Calculations on indium on the zinc site (In_Zn) in AgZnInSe3 (silver zinc indium selenide) in Cm (under the most favorable growth conditions for the defect) with r2SCAN+rVV10 with HSE06 band edges yield a formation energy at the VBM for charge state +1 of -0.37 eV and a formation energy at the VBM for charge state 0 of 0.56 eV.
Calculations on Ta10Ga6N (tantalum gallium nitride) in P-31m with r²SCAN yield a ρλ product along the least favorable axis of 52.4 ×10⁻¹⁶ Ω m².
With r²SCAN, we obtain for ZrFeP (zirconium iron phosphide) in Pnma (remark: metallic, and in good metals electrons carry most of the heat) a bulk/shear modulus ratio of 1.55, a longitudinal acoustic velocity of 6.59 km s⁻¹, a transverse sound velocity of 3.88 km s⁻¹, a mean sound speed of 4.30 km s⁻¹, a θ_Debye of 525 K and a lower limit of lattice thermal conductivity of 1.3 W m-1 K-1.
Calculations on the Ni-Cu-Ag compound Ni4Cu2Ag in Amm2 with EAM (force field) yield a speed of sound (shear waves, polycrystal) of 2.187 km s⁻¹ and a Debye temperature from elastic wave velocities of 316.7 K.